Calculations on hole carriers in cubic Ba$_2$PbUO$_6$ (space group Fm$\bar{3}$m) with r2SCAN + spin-orbit coupling (remark: The undoped crystal's own electrons and holes change the coefficient by 10 μV/K or more up to 10¹⁸ per cm³ at 900 K, and the second set's often at heavier doping and lower temperature too. Those values hang on the gap, and on giving electrons and holes the same relaxation time. r2SCAN usually makes a gap too narrow. HSE06 gives these bands a gap of 2.46 eV) yield a S (300 K, doping 1e+18 cm⁻³) of 712 μV/K, a S (300 K, doping 1e+19 cm⁻³) of 514 μV/K, a S (300 K, doping 1e+20 cm⁻³) of 319 μV/K and a S (300 K, doping 1e+21 cm⁻³) of 141 μV/K.
With HSE06 + spin-orbit coupling, we obtain for electrons in BaLa2MgO5 (space group Immm) a S (300 K, doping 1e+18 cm⁻³) of -494 μV/K, a S (300 K, doping 1e+19 cm⁻³) of -298 μV/K, a S (300 K, doping 1e+20 cm⁻³) of -128 μV/K and a S (300 K, doping 1e+21 cm⁻³) of -40 μV/K.
With HSE06 + spin-orbit coupling, we obtain for holes in SrTiGeO5 (space group P21/c) a S (300 K, doping 1e+18 cm⁻³) of 739 μV/K, a S (300 K, doping 1e+19 cm⁻³) of 540 μV/K, a S (300 K, doping 1e+20 cm⁻³) of 343 μV/K and a S (300 K, doping 1e+21 cm⁻³) of 154 μV/K.
With HSE06 + spin-orbit coupling, we obtain for hole carriers in tetragonal RbCuC$_2$ (space group P4$_2$/mmc) a S (300 K, doping 1e+18 cm⁻³) of 753 μV/K, a S (300 K, doping 1e+19 cm⁻³) of 554 μV/K, a S (300 K, doping 1e+20 cm⁻³) of 357 μV/K and a S (300 K, doping 1e+21 cm⁻³) of 168 μV/K.
Calculations on conduction electrons in monoclinic Hg$_2$ZnSe$_3$ (space group Cc) with r2SCAN + spin-orbit coupling (remark: The undoped crystal's own electrons and holes change the coefficient by 10 μV/K or more up to 10¹⁸ per cm³ at 600 K and up to 10¹⁹ at 900 K, and the second set's often at heavier doping and lower temperature too. Those values hang on the gap, and on giving electrons and holes the same relaxation time. r2SCAN usually makes a gap too narrow. HSE06 gives these bands a gap of 0.47 eV) yield a S (300 K, doping 1e+18 cm⁻³) of -71 μV/K and a S (300 K, doping 1e+19 cm⁻³) of -40 μV/K.
Calculations on conduction electrons in tetragonal YbClF (space group P4/nmm) with r2SCAN + spin-orbit coupling (remark: The undoped crystal's own electrons and holes change the coefficient by 10 μV/K or more up to 10¹⁹ per cm³ at 600 K and up to 10²⁰ at 900 K, and the second set's often at heavier doping and lower temperature too. Those values hang on the gap, and on giving electrons and holes the same relaxation time. r2SCAN usually makes a gap too narrow. HSE06 gives these bands a gap of 2.61 eV) yield a S (300 K, doping 1e+18 cm⁻³) of -459 μV/K, a S (300 K, doping 1e+19 cm⁻³) of -264 μV/K, a S (300 K, doping 1e+20 cm⁻³) of -98 μV/K and a S (300 K, doping 1e+21 cm⁻³) of -28 μV/K.
With HSE06 + spin-orbit coupling, we obtain for conduction electrons in zhangpeishanite (BaClF) a S (300 K, doping 1e+18 cm⁻³) of -422 μV/K, a S (300 K, doping 1e+19 cm⁻³) of -230 μV/K and a S (300 K, doping 1e+20 cm⁻³) of -77 μV/K.
Calculations on conduction electrons in tetragonal ZnIn$_2$SnAs$_4$ (space group I$\bar{4}$2m) with r2SCAN + spin-orbit coupling (remark: The undoped crystal's own electrons and holes change the coefficient by 10 μV/K or more up to 10¹⁸ per cm³ at 600 K and up to 10¹⁸ at 900 K, and the second set's often at heavier doping and lower temperature too. Those values hang on the gap, and on giving electrons and holes the same relaxation time. r2SCAN usually makes a gap too narrow. HSE06 gives these bands a gap of 0.49 eV) yield a S (300 K, doping 1e+18 cm⁻³) of -77 μV/K and a S (300 K, doping 1e+19 cm⁻³) of -34 μV/K.
With HSE06 + spin-orbit coupling, we obtain for conduction electrons in cubic YSc$_3$O$_6$ (space group Ia$\bar{3}$) a S (300 K, doping 1e+18 cm⁻³) of -500 μV/K, a S (300 K, doping 1e+19 cm⁻³) of -304 μV/K, a S (300 K, doping 1e+20 cm⁻³) of -127 μV/K and a S (300 K, doping 1e+21 cm⁻³) of -32 μV/K.
With r2SCAN + spin-orbit coupling, we obtain for hole carriers in cubic Zn$_2$Ti$_3$O$_8$ (space group P4$_3$32) a S (300 K, doping 1e+18 cm⁻³) of 715 μV/K, a S (300 K, doping 1e+19 cm⁻³) of 517 μV/K, a S (300 K, doping 1e+20 cm⁻³) of 320 μV/K and a S (300 K, doping 1e+21 cm⁻³) of 130 μV/K.
With HSE06 + spin-orbit coupling, we obtain for holes in LaMgGa (space group P-62m) a S (300 K, doping 1e+18 cm⁻³) of -14 μV/K, a S (300 K, doping 1e+19 cm⁻³) of -13 μV/K, a S (300 K, doping 1e+20 cm⁻³) of 3 μV/K and a S (300 K, doping 1e+21 cm⁻³) of 41 μV/K.
With r2SCAN + spin-orbit coupling, we obtain for electrons in MgOs3B4 (space group Cmcm) (remark: The undoped crystal's own electrons and holes change the coefficient by 10 μV/K or more up to 10²¹ per cm³ at 300 K, up to 10²¹ at 600 K and up to 10²¹ at 900 K, and the second set's often at heavier doping and lower temperature too. Those values, of which some even have their sign reversed, hang on the overlap, and on giving electrons and holes the same relaxation time. r2SCAN can close a real gap. HSE06 gives these bands no gap) a S (300 K, doping 1e+18 cm⁻³) of 1 μV/K and a S (300 K, doping 1e+21 cm⁻³) of 4 μV/K.
With HSE06 + spin-orbit coupling, we obtain for hole carriers in trigonal RbLiCrO$_4$ (space group P31c) a S (300 K, doping 1e+18 cm⁻³) of 746 μV/K, a S (300 K, doping 1e+19 cm⁻³) of 548 μV/K, a S (300 K, doping 1e+20 cm⁻³) of 352 μV/K and a S (300 K, doping 1e+21 cm⁻³) of 174 μV/K.
With r2SCAN + spin-orbit coupling, we obtain for hole carriers in tetragonal NH$_6$AsO$_4$ (space group I$\bar{4}$2d) (remark: The holes are so heavy that they may hop rather than move in bands, which the calculation assumes) a S (300 K, doping 1e+18 cm⁻³) of 819 μV/K, a S (300 K, doping 1e+19 cm⁻³) of 620 μV/K, a S (300 K, doping 1e+20 cm⁻³) of 422 μV/K and a S (300 K, doping 1e+21 cm⁻³) of 226 μV/K.
With HSE06 + spin-orbit coupling, we obtain for hole carriers in trigonal Sc$_2$AlF$_9$ (space group P$\bar{3}$m1) a S (300 K, doping 1e+18 cm⁻³) of 811 μV/K, a S (300 K, doping 1e+19 cm⁻³) of 613 μV/K, a S (300 K, doping 1e+20 cm⁻³) of 414 μV/K and a S (300 K, doping 1e+21 cm⁻³) of 216 μV/K.
With r2SCAN + spin-orbit coupling, we obtain for conduction electrons in chalcopyrite MgSiP$_2$ (space group I$\bar{4}$2d) a S (300 K, doping 1e+18 cm⁻³) of -360 μV/K, a S (300 K, doping 1e+19 cm⁻³) of -174 μV/K and a S (300 K, doping 1e+20 cm⁻³) of -51 μV/K.
With HSE06 + spin-orbit coupling, we obtain for conduction electrons in wurtz-stannite Ag$_2$CdGeS$_4$ a S (300 K, doping 1e+18 cm⁻³) of -282 μV/K, a S (300 K, doping 1e+19 cm⁻³) of -113 μV/K and a S (300 K, doping 1e+20 cm⁻³) of -30 μV/K.
Calculations on conduction electrons in orthorhombic Mg$_2$CdZn$_2$Se$_5$ (space group Imm2) with r2SCAN + spin-orbit coupling yield a S (300 K, doping 1e+18 cm⁻³) of -265 μV/K, a S (300 K, doping 1e+19 cm⁻³) of -101 μV/K and a S (300 K, doping 1e+20 cm⁻³) of -27 μV/K.
With HSE06 + spin-orbit coupling, we obtain for holes in Mg2AlSbO6 (space group R3) a S (300 K, doping 1e+18 cm⁻³) of 732 μV/K, a S (300 K, doping 1e+19 cm⁻³) of 534 μV/K, a S (300 K, doping 1e+20 cm⁻³) of 338 μV/K and a S (300 K, doping 1e+21 cm⁻³) of 157 μV/K.
Calculations on conduction electrons in hexagonal Cd(OH)Cl (space group P6$_3$mc) with HSE06 + spin-orbit coupling yield a S (300 K, doping 1e+18 cm⁻³) of -350 μV/K, a S (300 K, doping 1e+19 cm⁻³) of -166 μV/K and a S (300 K, doping 1e+20 cm⁻³) of -45 μV/K.
With r2SCAN + spin-orbit coupling, we obtain for electrons in delafossite CuScO2 (space group R-3m) a S (300 K, doping 1e+18 cm⁻³) of -580 μV/K, a S (300 K, doping 1e+19 cm⁻³) of -383 μV/K, a S (300 K, doping 1e+20 cm⁻³) of -197 μV/K and a S (300 K, doping 1e+21 cm⁻³) of -71 μV/K.
Calculations on conduction electrons in rhombohedral ZrCl (space group R$\bar{3}$m) with r2SCAN + spin-orbit coupling (remark: The undoped crystal's own electrons and holes change the coefficient by 10 μV/K or more up to 10²¹ per cm³ at 300 K, up to 10²¹ at 600 K and up to 10²¹ at 900 K, and the second set's often at heavier doping and lower temperature too. Those values hang on the overlap, and on giving electrons and holes the same relaxation time. r2SCAN can close a real gap. HSE06 gives these bands no gap) yield a S (300 K, doping 1e+18 cm⁻³) of -38 μV/K, a S (300 K, doping 1e+19 cm⁻³) of -39 μV/K, a S (300 K, doping 1e+20 cm⁻³) of -41 μV/K and a S (300 K, doping 1e+21 cm⁻³) of -42 μV/K.
Calculations on hole carriers in tetragonal BaSr$_3$Sb$_2$O (space group I4mm) with r2SCAN + spin-orbit coupling (remark: The undoped crystal's own electrons and holes change the coefficient by 10 μV/K or more up to 10¹⁸ per cm³ at 900 K, and the second set's often at heavier doping and lower temperature too. Those values hang on the gap, and on giving electrons and holes the same relaxation time. r2SCAN usually makes a gap too narrow. HSE06 gives these bands a gap of 1.13 eV) yield a S (300 K, doping 1e+18 cm⁻³) of 416 μV/K, a S (300 K, doping 1e+19 cm⁻³) of 226 μV/K, a S (300 K, doping 1e+20 cm⁻³) of 70 μV/K and a S (300 K, doping 1e+21 cm⁻³) of 24 μV/K.
Calculations on conduction electrons in orthorhombic CoPSe (space group Pbca) with r2SCAN + spin-orbit coupling (remark: The undoped crystal's own electrons and holes change the coefficient by 10 μV/K or more up to 10¹⁹ per cm³ at 900 K, and the second set's often at heavier doping and lower temperature too. Those values hang on the gap, and on giving electrons and holes the same relaxation time. r2SCAN usually makes a gap too narrow) yield a S (300 K, doping 1e+18 cm⁻³) of -559 μV/K, a S (300 K, doping 1e+19 cm⁻³) of -362 μV/K, a S (300 K, doping 1e+20 cm⁻³) of -179 μV/K and a S (300 K, doping 1e+21 cm⁻³) of -82 μV/K.